First-principles data

* monoclinic NbMn₂Te₄ (C2/m): r²SCAN unit-cell volume 360.9 Å³, number of formula units Z 2
* tetragonal Hg₂Pt₅Ti (P4/mmm): r²SCAN volume of the conventional unit cell 130.8 Å³, number of atoms in the cell 8
* monoclinic MoWN₂ (Cm): PBE unit cell volume 326.7 Å³, number of atoms in the cell 32
* hexagonal Fe₃Si (P6₃/mmc): r²SCAN unit cell volume (Z = 2) 91.60 Å³